Compound; Space group; Functional; Remark; Result
K2LiAlBi2; Ibam; r2SCAN+rVV10 shifted to the HSE06 gap; -; "calculated optical absorption onset relative to Eg 0.11 eV; direct absorption onset at α = 10 μm⁻¹ 1.90 eV; absorption coefficient at 589 nm from direct transitions 14 per μm; ideal solar cell efficiency for a 0.5 μm thick absorber with direct absorption only 29.1 %"
amorphous Si43B40P17 oxide; -; r2SCAN with HSE06's shift; a learned potential made the glass; "calculated band gap energy by the Tauc method 7.499 eV; RI at 633 nm 1.466"